Q: What does r2SCAN-L give for SnSc<sub>2</sub> in P6<sub>3</sub>/mmc?
A: The volume of the conventional unit cell is 134.6 Å³ and the number of atoms in the cell is 6.

Q: What does optPBE-vdW give for Pt<sub>3</sub>NiCo<sub>4</sub>W<sub>4</sub>Ti<sub>4</sub> in Immm?
A: The unit cell volume is 451.6 Å³, the number of atoms in the cell is 32 and the volume per atom is 14.11 Å³.

Task: estimate the r2SCAN meta-GGA result for AlZnEr in P6<sub>3</sub>/mmc.
Answer: unit cell volume (Z = 2) 119.7 Å³

Q: What does r2SCAN meta-GGA give for Ir2ZnIn2 in C2/c?
A: The conventional cell volume is 359.2 Å³, the number of atoms in the cell is 20 and the volume per atom is 17.96 Å³.

Q: What does MACE-MPA-0 (machine-learned potential) give for MnTiO3 in R3c (remark: not the ground state)?
A: The unit cell volume (hexagonal axes) is 343.5 Å³, the number of formula units Z is 6 and the volume per atom is 11.45 Å³.

Q: What does r2SCAN-L give for RhAgS<sub>2</sub> in R-3m?
A: The cell volume (hexagonal axes) is 235.2 Å³ and the number of formula units Z is 3.

Task: estimate the r2SCAN+rVV10 result for Y<sub>2</sub>Ca<sub>2</sub>S<sub>5</sub> in Cmc2<sub>1</sub>.
Answer: cell volume V (Z = 4) 853.9 Å³

Task: estimate the SCAN result for Os<sub>2</sub>SrO<sub>6</sub> in P6<sub>3</sub>/mcm.
Answer: volume of the conventional unit cell 252.2 Å³ and number of formula units Z 2

Q: What does SevenNet-l3i5 (machine-learned potential) give for PdPtCoY<sub>4</sub> in P2/m?
A: The conventional cell volume (14 atoms) is 329.2 Å³ and the volume per atom is 23.52 Å³.

Task: estimate the BEEF-vdW result for Pt<sub>9</sub>Pd<sub>3</sub>Nb<sub>4</sub> in Cm.
Answer: unit-cell volume (32 atoms) 514.2 Å³

Q: What does DFT (PBEsol) give for B<sub>5</sub>P<sub>3</sub>As<sub>2</sub> in C2?
A: The volume of the unit cell (20 atoms) is 246.7 Å³.

Q: What does r2SCAN meta-GGA give for Li3Ti3O7 in R3?
A: The volume of the conventional unit cell (hexagonal axes, 39 atoms) is 369.7 Å³ and the volume per atom is 9.480 Å³.

Task: estimate the PET-MAD-S 1.6+D3(BJ) (machine-learned potential) result for K<sub>3</sub>CsFr<sub>2</sub>I<sub>6</sub> in C2/m.
Answer: conventional cell volume (24 atoms) 1230 Å³

Task: estimate the DFT (PBE) result for Zn<sub>5</sub>La in P6/mmm.
Answer: cell volume 110.9 Å³, number of atoms in the cell 6 and volume per atom 18.48 Å³

Q: What does DFT (PBE) give for Mn<sub>3</sub>Ni<sub>6</sub>Se<sub>4</sub>S<sub>4</sub> in R3m?
A: The unit cell volume (hexagonal axes, 51 atoms) is 808.4 Å³ and the volume per atom is 15.85 Å³.

Q: What does DFT (PBEsol) give for Sn3Si5C4Ge4 in P3m1?
A: The volume of the unit cell (16 atoms) is 281.4 Å³ and the volume per atom is 17.58 Å³.